DFT results

KNa2P3O9 in P-1, point defect Tb(Na), most favourable growth environment for this defect, position 2i, (x, y, z) = (0.23, 0.93, 0.83) by r2SCAN with HSE06 band edges (remark: further charges may be stable) => energy of formation for net charge +2 with the electron chemical potential at the VBM -5.75 eV
Zr2N2Se in P63/mmc, point defect S(N), optimal growth conditions for forming the defect by r2SCAN with HSE06 band edges => energy of formation for net charge +1 with the electron chemical potential at the VBM 0.71 eV, energy of formation for net charge 0 with the electron chemical potential at the VBM 1.86 eV
YAlTeO6 in P-31c, point defect V(Te), optimal growth conditions for forming the defect by r2SCAN with HSE06 band edges => energy of formation for net charge +1 with the electron chemical potential at the VBM 8.31 eV, energy of formation for net charge 0 with the electron chemical potential at the VBM 10.61 eV, energy of formation for net charge -1 with the electron chemical potential at the VBM 13.03 eV, energy of formation for net charge -2 with the electron chemical potential at the VBM 16.05 eV
BeSeO3·H2O in P212121, point defect Cu(Be), optimal growth conditions for forming the defect by r2SCAN with HSE06 band edges => energy of formation for net charge +1 with the electron chemical potential at the VBM -0.15 eV, energy of formation for net charge 0 with the electron chemical potential at the VBM 0.88 eV, energy of formation for net charge -1 with the electron chemical potential at the VBM 4.39 eV, energy of formation for net charge -2 with the electron chemical potential at the VBM 9.34 eV
Na8Si7O18 in R-3m, O vacancy, site 18h at 0.08 0.92 0.09, in the growth that favours it most by r2SCAN with HSE06 band edges (remark: The perfect crystal gains by a distortion that a defect or a carrier set off in another calculation, so it is probably unstable at 0 K, and these numbers are for the undistorted form) => energy of formation for net charge +2 with the electron chemical potential at the VBM -4.22 eV, energy of formation for net charge +1 with the electron chemical potential at the VBM -1.82 eV, energy of formation for net charge 0 with the electron chemical potential at the VBM 1.60 eV, energy of formation for net charge -1 with the electron chemical potential at the VBM 8.04 eV, energy of formation for net charge -2 with the electron chemical potential at the VBM 15.16 eV
SrCuScS3 in Cmcm, S vacancy, site 8f at 0 0.37 0.56, in the growth that favours it most by r2SCAN with HSE06 band edges (remark: further charges may be stable) => energy of formation for net charge +2 with the electron chemical potential at the VBM 0.36 eV, energy of formation for net charge +1 with the electron chemical potential at the VBM 1.41 eV, energy of formation for net charge 0 with the electron chemical potential at the VBM 2.65 eV
KScO2 in R-3m, point defect V(Sc), optimal growth conditions for forming the defect by r2SCAN with HSE06 band edges => energy of formation for net charge +2 with the electron chemical potential at the VBM 3.61 eV, energy of formation for net charge +1 with the electron chemical potential at the VBM 4.27 eV, energy of formation for net charge -2 with the electron chemical potential at the VBM 7.52 eV, energy of formation for net charge -3 with the electron chemical potential at the VBM 9.63 eV
LiScO2 in I41/amd, point defect Li(Sc), optimal growth conditions for forming the defect by r2SCAN with HSE06 band edges => energy of formation for net charge +2 with the electron chemical potential at the VBM 1.55 eV, energy of formation for net charge +1 with the electron chemical potential at the VBM 2.30 eV, energy of formation for net charge -1 with the electron chemical potential at the VBM 3.67 eV, energy of formation for net charge -2 with the electron chemical potential at the VBM 5.00 eV
alpha-GaN, point defect La(Ga), optimal growth conditions for forming the defect by r2SCAN with HSE06 band edges => energy of formation for net charge +1 with the electron chemical potential at the VBM 2.15 eV, energy of formation for net charge 0 with the electron chemical potential at the VBM 2.49 eV
Ag2MgGeO4 in I-4, point defect V(Ge), chemical potentials set by the host's decomposition products by r2SCAN with HSE06 band edges (remark: further charges may be stable) => energy of formation for net charge +2 with the electron chemical potential at the VBM 3.15 eV, energy of formation for net charge +1 with the electron chemical potential at the VBM 3.42 eV, energy of formation for net charge -1 with the electron chemical potential at the VBM 5.55 eV, energy of formation for net charge -2 with the electron chemical potential at the VBM 7.66 eV, energy of formation for net charge -3 with the electron chemical potential at the VBM 10.51 eV
Ba3NF3 in P21/m, interstitial F, in equilibrium with the phases into which the crystal would decompose by r2SCAN with HSE06 band edges (remark: further charges may be stable) => energy of formation for net charge 0 with the electron chemical potential at the VBM 1.47 eV, energy of formation for net charge -1 with the electron chemical potential at the VBM 2.16 eV
Bi3GaS6 in Cmc21, point defect Si(Ga), optimal growth conditions for forming the defect by r2SCAN+rVV10 with HSE06 band edges => energy of formation for net charge +1 with the electron chemical potential at the VBM -1.40 eV, energy of formation for net charge 0 with the electron chemical potential at the VBM 0.74 eV, energy of formation for net charge -1 with the electron chemical potential at the VBM 2.97 eV
LiNbO3-type ZnSnO3 in R3c, point defect V(O), optimal growth conditions for forming the defect by r2SCAN with HSE06 band edges => energy of formation for net charge +2 with the electron chemical potential at the VBM -3.50 eV, energy of formation for net charge 0 with the electron chemical potential at the VBM 1.53 eV
anti-Ruddlesden-Popper Ca4Sb2O in I4/mmm, interstitial Ca, in the growth that favours it most by r2SCAN+rVV10 with HSE06 band edges (remark: further charges may be stable) => energy of formation for net charge 0 with the electron chemical potential at the VBM 2.67 eV
2H-MoS2, point defect Sb(S), optimal growth conditions for forming the defect by r2SCAN+rVV10 with HSE06 band edges => energy of formation for net charge 0 with the electron chemical potential at the VBM 1.31 eV, energy of formation for net charge -1 with the electron chemical potential at the VBM 1.40 eV
baddeleyite-type HfO2, point defect Au(i), optimal growth conditions for forming the defect by r2SCAN with HSE06 band edges (remark: further charges may be stable) => energy of formation for net charge +2 with the electron chemical potential at the VBM 0.96 eV, energy of formation for net charge +1 with the electron chemical potential at the VBM 3.02 eV, energy of formation for net charge 0 with the electron chemical potential at the VBM 6.87 eV, energy of formation for net charge -1 with the electron chemical potential at the VBM 10.33 eV
InAlP2 in P-4m2, C on P's site, in the growth that favours it most by r2SCAN with HSE06 band edges => energy of formation for net charge 0 with the electron chemical potential at the VBM 2.80 eV, energy of formation for net charge -1 with the electron chemical potential at the VBM 2.86 eV
PbUO4 in Pbcm, point defect Cl(O), crystallographic site 8e at (0.3, 0.09, 0.58), synthesis conditions most favoring the defect by r2SCAN with HSE06 band edges => energy of formation for net charge +1 with the electron chemical potential at the VBM -0.23 eV, energy of formation for net charge 0 with the electron chemical potential at the VBM 1.45 eV
B8 BaO, point defect O(i), optimal growth conditions for forming the defect by r2SCAN with HSE06 band edges => energy of formation for net charge +2 with the electron chemical potential at the VBM 1.89 eV, energy of formation for net charge +1 with the electron chemical potential at the VBM 1.45 eV, energy of formation for net charge 0 with the electron chemical potential at the VBM 1.31 eV, energy of formation for net charge -1 with the electron chemical potential at the VBM 3.74 eV, energy of formation for net charge -2 with the electron chemical potential at the VBM 5.33 eV
zinc-blende GeSi, point defect Mn(i), optimal growth conditions for forming the defect by r2SCAN with HSE06 band edges => energy of formation for net charge +2 with the electron chemical potential at the VBM 1.76 eV, energy of formation for net charge +1 with the electron chemical potential at the VBM 1.95 eV, energy of formation for net charge 0 with the electron chemical potential at the VBM 2.65 eV, energy of formation for net charge -1 with the electron chemical potential at the VBM 3.81 eV
Cu2CdSnTe3S in Cm, point defect F(Te), Wyckoff position 4b at (0.13, 0.25, 0.76), most favourable chemical potential limit for the defect by r2SCAN+rVV10 with HSE06 band edges => energy of formation for net charge +1 with the electron chemical potential at the VBM 1.03 eV, energy of formation for net charge 0 with the electron chemical potential at the VBM 1.64 eV, energy of formation for net charge -1 with the electron chemical potential at the VBM 1.87 eV
Sc2Se3 in C2/m, point defect Br(Se), most favourable growth environment for this defect, position 4i, (x, y, z) = (0.26, 0, 0.75) by r2SCAN with HSE06 band edges => energy of formation for net charge +1 with the electron chemical potential at the VBM -1.04 eV, energy of formation for net charge 0 with the electron chemical potential at the VBM 0.34 eV
Sr2GeO4 in Fddd, point defect C(O), optimal growth conditions for forming the defect by r2SCAN with HSE06 band edges (remark: further charges may be stable) => energy of formation for net charge -2 with the electron chemical potential at the VBM 13.19 eV
Cu2AlBSe4 in I-4, V on Cu's site, site 2a at 0 0 0, in the growth that favours it most by r2SCAN with HSE06 band edges => energy of formation for net charge +2 with the electron chemical potential at the VBM 2.02 eV, energy of formation for net charge +1 with the electron chemical potential at the VBM 2.35 eV, energy of formation for net charge 0 with the electron chemical potential at the VBM 3.99 eV, energy of formation for net charge -1 with the electron chemical potential at the VBM 5.78 eV, energy of formation for net charge -2 with the electron chemical potential at the VBM 8.11 eV, energy of formation for net charge -3 with the electron chemical potential at the VBM 10.91 eV